HSE06+SOC gives positive charge carriers (holes) in SnAs4Te7 (P-3m1, #164) a S (300 K, doping 1e+18 cm⁻³) of 252 uV/K, a S (300 K, doping 1e+19 cm⁻³) of 314 uV/K and a S (300 K, doping 1e+20 cm⁻³) of 138 uV/K.
HSE06+SOC predicts that electrons in InAs3O9 (Cc) has a S (300 K, doping 1e+18 cm⁻³) of -395 uV/K, a S (300 K, doping 1e+19 cm⁻³) of -205 uV/K and a S (300 K, doping 1e+20 cm⁻³) of -65 uV/K.